Simulation summary

formula & system & theory & remark & CTL standard deviation across sites, (-1/-2), relative to E$_{VBM}$ [eV] \\
\hline
amorphous O-Ta (28.6 at.% Ta, balance O) & substitutional hafnium impurity at the tantalum site & DFT-HSE06 & this method failed its lab check; a learned potential made the glass; the carrier often lies away from the defect & 0.16 \\